DFT results

G₀W₀@r2SCAN, with spin-orbit coupling where it matters, averaged at 300 K, over all directions run on Ba₃Ti₃O₆(BO₃)₂ in No. 189 finished: G0W0 avg. electron mass m* = 1.63 m₀